Calculated properties

Task: estimate the DFT (r2SCAN) result for SiGe(100) with a NbPtSi overlayer.
Answer: interface energy per unit area 0.76 J/m2

Q: What does DFT (r2SCAN) give for diamond(100) with a MoB overlayer?
A: The interface energy per unit area is 5.07 J/m2.

Q: What does DFT (r2SCAN) give for TiSi2 on Si(001), with segregated Sc?
A: The interface energy per unit area is 1.19 J/m2.

Task: estimate the DFT (r2SCAN) result for Ge(110) with a Ru overlayer.
Answer: interface energy per unit area 1.15 J/m2

Q: What does DFT (r2SCAN) give for β-Ga$_2$O$_3$(100) with a Cr$_3$B$_4$ overlayer?
A: The interface energy per unit area is 1.55 J/m2.

Task: estimate the DFT (r2SCAN) result for AlGaSb$_2$(110) with a TiAl$_2$ overlayer.
Answer: interface energy per unit area 1.00 J/m2

Task: estimate the DFT (r2SCAN) result for AlGaSb$_2$(001) with a NiSi overlayer.
Answer: interface energy per unit area 1.21 J/m2

Task: estimate the DFT (r2SCAN) result for Sc5Sn3 on Ga2AsSb(001).
Answer: interface energy per unit area -0.52 J/m2